DFT results

formula  symmetry  case  theory  remark  result
trigonal HfV3In2C2  P3m1, No. 156  -  HSE06 hybrid DFT  -  calculated VBM–CBM gap 0.0 eV
Pt(001)–Hf-terminated SrHfO3(101) interface  -  -  r2SCAN+rVV10  this method failed a lab check: a work of adhesion's change between two substrates  interfacial cleavage energy 1.84 J/m²; adhesion energy Wad (capped at twice the metal's surface energy) 1.84 J/m²; Young contact angle θY 105 degrees
monoclinic Bi3SnS6  P2_1/m, No. 11  119Sn Mössbauer spectrum  r2SCAN+rVV10  -  Sn IS vs. CaSnO3 or SnO2 2.59 mm/s; Sn quadrupole splitting -0.28 mm/s; principal EFG component Vzz at the Sn site 3.28 ×10²¹ V/m²; asymmetry parameter of the electric field gradient at Sn 0.45
C16H10O10Zn2  P-1  -  r2SCAN+rVV10  -  electron effective mass at 4° from the a axis 3.4 m₀; me* at 14° from the (010) plane normal 25 m₀